Computed values

* TiTa3C2Si2 (space group P3m1, No. 156): r²SCAN+SOC cell volume 107.8 Å³, number of atoms in the cell 8
* BaFeO(BO3) (space group P-6): DFT-r2SCAN volume of the conventional unit cell (Z = 1) 92.05 Å³